crystal; system; functional; Seebeck coefficient without doping at 600 K [μV/K]
alpha-gallium germanium telluride; temperature: 600; a constant relaxation time in r2SCAN with spin-orbit coupling; -177